DFT results

Task: estimate the r²SCAN+rVV10 result for monoclinic Bi$_4$MnSe$_7$ (space group Cm, No. 8).
Answer: average spin moment per Mn atom including induced moments 5 Bohr magnetons

Task: estimate the r²SCAN+U result for monoclinic Ni(BF$_4$)F (space group C2/c, No. 15).
Answer: bulk modulus 38 GPa

Task: estimate the r²SCAN+rVV10 with HSE06 band edges result for the Ag(001)/MgTiO$_3$(0001) interface.
Answer: Schottky barrier Φ$_n$ 2.09 eV

Q: What does r2SCAN meta-GGA give for monoclinic CsTlZnF$_4$ (space group P2$_1$/m, No. 11)?
A: The formation energy per atom is -2.47 eV/atom.

Task: estimate the r²SCAN+rVV10 result for the W(110)/YF$_3$(111) interface (remark: this method failed a lab check: a work of adhesion's change between two substrates).
Answer: work of separation 0.90 J/m2, work of adhesion (capped at twice the metal surface energy) 0.90 J/m2 and contact angle 140 °

Q: What does r2SCAN meta-GGA give for Mg2Ir2Ge (space group C2/c)?
A: The Re(ε) at 633 nm is 4.5 and the imaginary dielectric function ε$_2$(633 nm) is 16.

Q: What does r2SCAN meta-GGA give for K3MnN3 (space group C2/m)?
A: The average partial charge on potassium by Bader partitioning is 0.79 e, the average partial charge on manganese by Bader partitioning is 1.48 e and the average partial charge on nitrogen by Bader partitioning is -1.29 e.

Task: estimate the DFT (PBEsol) result for cubic Co$_2$NiAl (space group Fm$\bar{3}$m, No. 225) (uniaxial strain ∥ [111]: -1.6%).
Answer: magnetization M 0.58 Bohr magnetons per atom

Q: What does r²SCAN+U give for tetragonal BaMn$_2$(PO$_4$)$_2$ (space group I4$_1$/acd, No. 142)?
A: The magnetization M is 0.00 Bohr magnetons per atom.

Task: estimate the HISS+SOC result for orthorhombic In$_3$SbTe$_2$ (space group Immm, No. 71) (at 0.5 GPa).
Answer: DOS within ~0.2 eV of E$_F$ 0.241 states/eV per atom

Q: What does PET-MAD-S 1.6 (machine-learned potential) give for orthorhombic MgSn$_2$P$_2$ (space group Cmc2$_1$, No. 36) (remark: without LO-TO splitting)?
A: The top zone-centre optical mode is 358 cm^-1.

Q: What does r2SCAN meta-GGA give for rhombohedral Ta$_5$Ga$_2$C$_3$ (space group R$\bar{3}$m, No. 166)?
A: The ⟨V$_{Bader}$⟩(Ta) is 13.2 Å3, the ⟨V$_{Bader}$⟩(Ga) is 18.2 Å3 and the ⟨V$_{Bader}$⟩(C) is 11.0 Å3.

Task: estimate the r2SCAN meta-GGA result for orthorhombic BaSrGe$_3$ (space group Cmmm, No. 65).
Answer: plasma frequency ω$_p$ 2.05 eV, rms band velocity at the Fermi level 4.71 ×10⁵ m/s, figure of merit ρ$_{0λ}$ 57.8 ×10⁻¹⁶ Ω m², lowest plasma frequency ω$_p$ 0.74 eV, highest plasma frequency ω$_p$ in any direction 3.38 eV and ρ$_{0λ}$ along the best axis 22.3 ×10⁻¹⁶ Ω m²

Q: What does r2SCAN meta-GGA give for orthorhombic In$_3$Al$_2$N$_3$Sb$_2$ (space group Imm2, No. 44)?
A: The volumetric mass density is 5.793 g/cm3, the ⟨d$_{NN}$⟩ is 2.263 Å, the unit cell dimension a is 3.803 Å, the cell parameter along the b axis is 3.820 Å, the unit-cell parameter c is 26.99 Å and the mean distance d$_{avg}$ of the 4 nearest atoms from the N site is 2.157 Å.

Task: estimate the r2SCAN meta-GGA result for tetragonal NiAuGa$_2$Te$_4$ (space group I$\bar{4}$, No. 82).
Answer: average spin moment per Ni atom including induced moments 0.90 Bohr magnetons

Q: What does MVS give for BeCdHgSe3 (space group P3m1) (+1% biaxial strain in the (0001) plane, other dimensions held)?
A: The electron effective mass is 0.16 m_e.

Q: What does r2SCAN meta-GGA give for trigonal LaZrSbO$_6$ (space group P312, No. 149)?
A: The calculated VBM–CBM gap is 3.98 eV.

Task: estimate the HSE06 hybrid DFT result for trigonal MgCu$_7$S$_5$Se$_3$ (space group P3m1, No. 156) (+0.5% (0001) biaxial strain).
Answer: calculated VBM–CBM gap 0.00 eV

Q: What does r2SCAN meta-GGA give for rhombohedral Mg$_2$Zn$_5$S$_7$ (space group R3m, No. 160)?
A: The unit cell dimension a is 3.858 Å and the unit-cell parameter c is 66.56 Å.

Q: What does r2SCAN meta-GGA give for monoclinic ordered TlAgHg$_{0.5}$Zn$_{1.5}$As$_2$Se$_6$ (space group C2, No. 5)?
A: The volumetric mass density is 5.91 g/cm3, the energy relative to the most stable decomposition products is -4 meV per atom and the E$_{coh}$ per atom is 2.75 eV/atom.

Q: What does SCAN give for Aurivillius-phase SrBi$_2$Nb$_2$O$_9$ (space group Cmc2$_1$, No. 36) (remark: without LO-TO splitting)?
A: The top zone-centre optical mode is 885 cm^-1.

Task: estimate the r2SCAN meta-GGA result for hexagonal SrGaAsO (space group P6$_3$mc, No. 186) (evaluated at temperature T = 300 K).
Answer: κ$_L$ along a 11 W/m·K, κ$_{lat}$ (b axis) 11 W/m·K and LTC along the c-axis 4.9 W/m·K

Q: What does MACE-MPA-0 (machine-learned potential) give for hexagonal Ti$_5$CN$_4$ (space group P$\bar{6}$m2, No. 187)?
A: The min. optical phonon freq. at Γ (imag. as negative) is 68.74 cm^-1.

Q: What does r2SCAN meta-GGA give for Sc2RuZn2 (space group I4/mmm)?
A: The ⟨V$_{Bader}$⟩(Sc) is 11.1 Å3, the ⟨V$_{Bader}$⟩(Ru) is 24.8 Å3 and the ⟨V$_{Bader}$⟩(Zn) is 18.9 Å3.

Task: estimate the r2SCAN meta-GGA result for rhombohedral ordered In$_{1.5}$Ga$_{0.5}$O$_3$ (space group R$\bar{3}$, No. 148) (evaluated at temperature T = 600 K).
Answer: κ$_L$ along a 5.9 W/m·K, κ$_{lat}$ (b axis) 5.9 W/m·K and LTC along the c-axis 4.9 W/m·K

Task: estimate the HSE06 + SOC result for the Ge$_{0.875}$Sn$_{0.125}$–Si$_{0.5625}$Ge$_{0.34375}$Sn$_{0.09375}$ heterointerface (substrate: Ge(001)).
Answer: E$_c$(second layer) - E$_c$(first layer) -0.184 eV, E$_v$(first layer) - E$_v$(second layer) 0.559 eV and calculated energy gap of the second layer 0.759 eV

Q: What does r2SCAN meta-GGA give for perovskite GdGaO$_3$?
A: The linear strain along a (%) per 1% increase in volume is 0.37, the percent change in lattice parameter b per 1% change in volume is 0.34 and the per cent change in c-axis length for a unit-cell volume change of 1 per cent is 0.29.

Q: What does LDA (VWN) give for tetragonal VPdSi$_2$ (space group P4/mmm, No. 123)?
A: The DOS within ~0.2 eV of E$_F$ is 0.644 states/eV per atom and the mean Fermi speed is 4.196 10⁵ m/s.

Task: estimate the r²SCAN with HSE06 band edges result for a vanadium-on-yttrium substitution in orthorhombic YSi$_3$N$_5$ (space group P2$_1$2$_1$2$_1$, No. 19) (remark: further charges may be stable).
Answer: 300 K emission peak width (FWHM) for capture of a VBM hole by the -1 charge state 0.57 eV

Task: estimate the r²SCAN + SOC result for monoclinic As$_2$Se$_2$S (space group C2/m, No. 12) (remark: The undoped crystal's own electrons and holes change the coefficient by 10 μV/K or more up to 10¹⁸ per cm³ at 600 K and up to 10¹⁹ at 900 K, and the second set's often at heavier doping and lower temperature too. Those values, of which some even have their sign reversed, hang on the gap, and on giving electrons and holes the same relaxation time. r2SCAN usually makes a gap too narrow. HSE06 gives these bands a gap of 1.08 eV).
Answer: Seebeck coefficient S (undoped, DOS scattering, 600 K) -596 μV/K and Seebeck coefficient S (undoped, DOS scattering, 900 K) -416 μV/K

Task: estimate the r2SCAN meta-GGA result for monoclinic InNbO$_4$ (space group P2/c, No. 13) (evaluated at temperature T = 600 K).
Answer: upper cut-off frequency enclosing 50% of the integrated spectral thermal conductivity κ(ω) 76 cm^-1 and upper cut-off frequency enclosing 90% of the integrated spectral thermal conductivity κ(ω) 249 cm^-1

Q: What does DFT (PBEsol) give for NiAs-type BaO (-1% (11$\bar{2}$0) biaxial strain)?
A: The strain energy is 1.642 meV per atom and the average in-plane stress (σ$_{xx}$ + σ$_{yy}$)/2 (tensile > 0) is -1.323 GPa.